Simulation summary

| compound | functional | Schottky barrier height for electrons [eV] |
|---|---|---|
| film of rhodium (111) on rock salt-type strontium oxide (001) | r2SCAN+rVV10 with HSE06 band edges | 2.46 |